Simulation summary

compound & symmetry & system & method & adsorption energy of H by r2SCAN [eV] & adsorption energy of OH by r2SCAN [eV] & adsorption energy of H less that of OH by r2SCAN [eV] \\
\hline
Ti5Pt2B8 & P-3m1 & (0001) surface, slab: large & r2SCAN & -0.14 & 0.72 & -0.87 \\